DFT results

| Crystal | Space group | Theory | Remark | Total magnetic moment per formula unit [μB] |
|---|---|---|---|---|
| AgFe<sub>2</sub>CrOF<sub>8</sub> | Pnma | r2SCAN+U | - | 0.00 |
| Sc4Mo3 | Cmme | r²SCAN | - | 0.00 |
| barium silver bismuth chloride (Ba<sub>8</sub>AgBi<sub>8</sub>Cl<sub>39</sub>) | P2 | HSEsol | - | 0.00 |
| barium fluoride (BaF<sub>3</sub>) | P2<sub>1</sub>/m | r²SCAN | - | 1.0 |
| iron aluminate spinel | - | r²SCAN | - | 0.00 |
| intermetallic CoNiCu<sub>3</sub> | Imm2 | GGA-PBEsol | another spin order may be lower | 1.87 |
| Hf3Ni8Ga | R3m | r²SCAN | - | 0.27 |
| MgBe3GeN4 | P3m1 | r²SCAN | - | 0.00 |
| K<sub>3</sub>LiGeO<sub>4</sub> | Pbca | r²SCAN | - | 0.00 |
| cesium copper hafnium telluride (CsCuHfTe<sub>3</sub>) | Cmcm | r2SCAN+rVV10 | - | 0.00 |
| calcium zirconium oxide (Ca<sub>3</sub>Zr<sub>2</sub>O<sub>7</sub>) | I4/mmm | r²SCAN | - | 0.00 |
| Lu<sub>4</sub>Ir<sub>7</sub>Ge<sub>4</sub>B<sub>2</sub> | I4/mmm | GGA-PBE | - | 0.00 |